DFT results

amorphous hafnium-silicon-nitrogen-oxygen (18.2 at.% Hf, 18.2 at.% Si, 18.2 at.% N and 45.5 at.% O), Sn dopant on a Si site; HSE (remark: this method failed its lab check in oxides; a learned potential made the glass; the carrier often lies away from the defect); σ[ε(+1/0)] over sites, level referenced to the VBM 0.21 eV